Simulation summary

Within r2SCAN+rVV10, AlCu2Cl6 (No. 72) is found to have a volume of 24.3 A^3/atom.
AlHg2AuSe4 (No. 121) was studied in PET-OMat-S (machine-learned potential), where its c44 equals 22.94 GPa, its Poisson's ratio (Hill) equals 0.348, its polycrystalline longitudinal sound velocity equals 3.172 km s⁻¹, its polycrystalline transverse sound velocity equals 1.533 km s⁻¹ and its Θ_D (elastic) equals 169.3 K.